Crystal	Space group	Theory	Cell volume (Z = 4) [Å³]	Volume per atom [Å³]
Cs2ZnGe3Se8	P212121, No. 19	MS2	1794	32.04